DFT results

Q: What does rSCAN give for orthorhombic Al3Ga2P3Se3 (Pmm2, orthorhombic)?
A: The atomic volume is 22.5 Å^3/atom.

Task: estimate the hybrid DFT (HSE06) result for a barium-for-potassium substitution (Ba_{K}) in tetragonal K2Na4Be2O5 (P42/mnm, tetragonal) (remark: further charges may be stable).
Answer: (+/0) level relative to the valence band maximum 4.00 eV and (+/0) level's depth below the conduction band minimum 0.14 eV

Q: What does DFT (r2SCAN) give for KEuSiS4 (P21/m)?
A: The unscreened plasma frequency is 1.14 eV, the v_F,rms is 1.29 ×10⁵ m/s, the ρ_0λ product is 69.0 ×10⁻¹⁶ Ω m², the plasma frequency along the direction where it is lowest is 0.23 eV, the ω_p,max is 1.89 eV and the resistivity–mean free path product along the best axis is 30.1 ×10⁻¹⁶ Ω m².

Task: estimate the DFT (r2SCAN) result for monoclinic BaPd2Si2 (C2/c, monoclinic).
Answer: imaginary part of the interband dielectric function at 0.5 eV 28, imaginary part of the interband dielectric function at 0.75 eV 24, imaginary part of the interband dielectric function at 1 eV 32, imaginary part of the interband dielectric function at 1.25 eV 26, imaginary part of the interband dielectric function at 1.5 eV 20 and imaginary part of the interband dielectric function at 2 eV 15

Task: estimate the DFT (PBEsol) result for monoclinic Ca2Ag3AuGe2S4Se4 (P2, monoclinic) (remark: doubtful: it relaxed to a cell whose proportions differ from the given one's by over 8%).
Answer: electron band mass 0.49 mₑ

Task: estimate the HSE06+SOC result for tetragonal Bi2Cu2O2TeSe (P4mm, tetragonal).
Answer: 300 K intrinsic carrier concentration 1.6e+17 cm^-3, 600 K intrinsic carrier concentration 5.6e+18 cm^-3 and 900 K intrinsic carrier concentration 2.4e+19 cm^-3

Q: What does r²SCAN+U give for monoclinic KTl2PuCl6 (P21/c, monoclinic)?
A: The magnitude of the Pu spin magnetic moment with spin-orbit coupling is 4.55 Bohr magnetons and the net spin magnetisation including spin-orbit coupling is 4.85 μB per formula unit.

Q: What does r²SCAN+U give for Li2CrV(PO4)2(OH)2 (P-1)?
A: The mean local plus induced spin moment per Cr atom is 3 Bohr magnetons and the mean local plus induced spin moment per V atom is 2 Bohr magnetons.

Q: What does hybrid DFT (HSE06) give for orthorhombic La2PtCu3 (Pmm2, orthorhombic)?
A: The DOS within ~0.4 eV of E_F is 0.524 states/eV per atom.

Q: What does DFT (r2SCAN) give for orthorhombic Sc6Ni2Si (Immm, orthorhombic)?
A: The second-highest principal plasma energy divided by the highest is 0.99, the solar-weighted absorptance of a planar surface is 44 %, the light transmittance τ_v of a layer of thickness 10 nm under daylight illumination is 27 %, the Q_LSP (−ε′/ε″) at 633 nm is 0.04, the reflectivity R(λ = 633 nm) is 52 % and the reflectivity difference ΔR between polarisations at λ = 633 nm is 10 points.

Q: What does DFT (r2SCAN) give for monoclinic FrRu(SO4)2 (C2/m, monoclinic)?
A: The calculated E_g is 0.76 eV.

Q: What does the study of doping limits (r²SCAN, against HSE06's band edges) give for cubic BaSnO3?
A: The p-type Fermi level limit above E_v is 0.80 eV and the n-type doping limit below the conduction band minimum is -1.69 eV.

Task: estimate the hybrid DFT (HSE06) result for a hafnium-for-yttrium substitution (Hf_{Y}) in high-temperature Y(BH4)3.
Answer: (+/0) level relative to the valence band maximum 4.75 eV and (+/0) level's depth below the conduction band minimum 1.14 eV

Task: estimate the r²SCAN with HSE06 band edges result for F on S's site in MgZn3S4 (I-42m) (in the growth that favours it most) (remark: further charges may be stable).
Answer: E_form (E_F at midgap) 1.54 eV

Task: estimate the DFT (r2SCAN) result for Cu2MgSiSe3S (Cm) (remark: signs depend on the cell's orientation).
Answer: piezoelectric modulus e11 -0.02 C m⁻², piezoelectric modulus e12 0.01 C m⁻², piezoelectric modulus e13 0.01 C m⁻², piezoelectric modulus e15 -0.08 C m⁻², piezoelectric modulus e24 0.15 C m⁻² and piezoelectric modulus e26 0.02 C m⁻²

Task: estimate the DFT (r2SCAN) result for trigonal La3Cu2Zn2As4 (P-3m1, trigonal).
Answer: position of the reflectivity dip 540 nm and reflectivity at the dip 38 %

Task: estimate the hybrid DFT (HSE06) result for monoclinic V2WS6 (C2/m, monoclinic).
Answer: calculated E_g 0.00 eV

Task: estimate the hybrid DFT (HSE06) result for Ge on La's site in amorphous LaAlO3 (remark: this method failed its lab check; a learned potential made the glass).
Answer: standard deviation over sites of the +1/0 transition level above the valence band edge 0.41 eV, standard deviation over sites of the 0/-1 transition level above the valence band edge 0.29 eV and standard deviation over sites of the +1/-1 transition level above the valence band edge 0.33 eV

Task: estimate the DFT (r2SCAN) result for cubic Zn3As2S6 (I-43m, cubic).
Answer: net spin moment 0.00 μ_B/atom

Task: estimate the PET-OMAD-S (machine-learned potential) result for monoclinic SnHfSi2O8 (C2/m, monoclinic) (remark: without LO-TO splitting).
Answer: maximum zone-center phonon frequency (no LO-TO splitting) 841 cm⁻¹

Task: estimate the DFT (r2SCAN) result for the complex formed by a missing gallium atom and a sulfur-for-phosphorus substitution (V_{Ga}–S_{P}) in zinc-blende GaP.
Answer: (0/-) level relative to the valence band maximum 0.37 eV and (-/2-) level relative to the valence band maximum 0.63 eV

Q: What does r²SCAN+DMFT at 600 K with a fixed double counting give for monoclinic Nb5Fe4Pd (C2/m, monoclinic) (double counting: fixed, bands: r2scan, kelvin: 600)?
A: The magnetic-ion character at the poorer band edge in DMFT, set to 0 if gapless or if a wide band determines the gap is 0.00 %.

Task: estimate the r²SCAN+rVV10 result for amorphous Ge27Sb10Se34Te29 (remark: a learned potential made the glass; its conductivities tend to be high).
Answer: Cahill-Pohl minimum thermal conductivity at 300 K 0.26 W/mK, Cahill minimum lattice thermal conductivity κ_min at high temperature 0.26 W/mK, longitudinal acoustic (LA) sound velocity v_LA 2.27 km s⁻¹ and transverse sound velocity 1.21 km s⁻¹

Q: What does DFT (r2SCAN) give for orthorhombic Au4AgSn3 (Pmm2, orthorhombic) (+2% uniaxial strain along [001])?
A: The lowest ω_opt(Γ) (< 0 if imaginary) is 27.47 cm⁻¹.

Q: What does PET-OMat-S (machine-learned potential) give for W2Ti3Hf2N7 (R3m)?
A: The second-order elastic constant C44 is 166.0 GPa, the polycrystalline Poisson's ratio ν (Hill average) is 0.321, the longitudinal wave velocity of the polycrystalline aggregate is 6.325 km s⁻¹, the transverse wave speed c_T in a polycrystalline solid is 3.250 km s⁻¹ and the Debye characteristic temperature from elastic data is 496.4 K.

Q: What does DFT (r2SCAN) give for orthorhombic Y4MnSn8 (Pmm2, orthorhombic)?
A: The calculated electronic band gap E_g with SOC included is 0.00 eV.

Task: estimate the r²SCAN+rVV10 result for F-43m AlSb(110) on I-42d MgGeAs2(100).
Answer: separation work 0.945 J/m^2, minimum atom–atom distance between film and substrate 2.40 angstrom and interfacial dipole 0.576 eV

Task: estimate the r²SCAN+rVV10 result for tetragonal Sr2Ca2Bi2O (I4/mmm, tetragonal).
Answer: Wulff shape elongation 1, particle flatness (Wulff model) 1.66, Wulff area fraction of the main facet family 43 %, area-weighted mean surface energy from the Wulff construction 0.71 J/m^2, E_form (5 nm NP) -1.629 eV atom⁻¹ and ECS sphericity 0.87

Q: What does r²SCAN+U+rVV10 give for monoclinic CsTiSnCl6 (C2, monoclinic)?
A: The m_e* (DOS) is 7.7 mₑ, the effective density of states for electrons at T = 300 K is 5.4e+20 cm^-3, the energy offset of the next same-spin conduction band is 0.04 eV, the energy separation to the opposite-spin conduction band minimum is 0.65 eV, the m_h* is 9.9 mₑ and the effective hole mass for density of states calculations is 5.7 mₑ.

Task: estimate the DFT (r2SCAN) result for Hf3Zr3CoAs2 (P-62m).
Answer: resistivity–mean free path product along the worst axis 41.0 ×10⁻¹⁶ Ω m²

Q: What does r²SCAN+rVV10 give for rhombohedral C12H18 (R-3, rhombohedral)?
A: The E_above_hull is 65 meV/atom, the cohesive energy of the solid is 4.61 eV atom⁻¹ and the density ρ is 1.18 g/cm³.

Task: estimate the DFT (r2SCAN) result for TiV2Re3 (P4/mmm).
Answer: mean Bader effective charge Q_B of Ti 1.37 e, mean Bader effective charge Q_B of V 1.05 e and mean Bader effective charge Q_B of Re -1.16 e